quartz (SiO2) (P3_221); derived from diffusion Monte Carlo on cohesion (with LDA's fixed nodes) and from the RPA on formation and cohesion (on r²SCAN's orbitals); RPA underestimation of the cohesive energy 0.32 eV atom⁻¹
B1 CaSe; derived from diffusion Monte Carlo on cohesion (with LDA's fixed nodes) and from the RPA on formation and cohesion (on r²SCAN's orbitals); RPA underestimation of the cohesive energy 0.29 eV atom⁻¹
Ca5Te4S (Immm); derived from diffusion Monte Carlo on cohesion (with LDA's fixed nodes) and from the RPA on formation and cohesion (on r²SCAN's orbitals); RPA underestimation of the cohesive energy 0.27 eV atom⁻¹